{"formula": "BaSnSb2", "sg": "I4/mcm", "xc": "r2SCAN+rVV10, for the best-conducting or the mean polarisation", "photon energy for an interband contribution of 1 to the imaginary permittivity (light polarized along the best-conducting direction or polarization-averaged) [eV]": 0.79}